Calculated properties

When the (110) surface of SrRu4Sb12 [Im-3] (ending in half a plane of Sb over Ru2Sb2 and, on the other side, ending in half a plane of Sb over Sb) is calculated with r²SCAN, the surface energy averaged over both terminations is 1.03 J/m² and the half the trace of the mean surface stress tensor (tensile positive) is 0.3 N/m.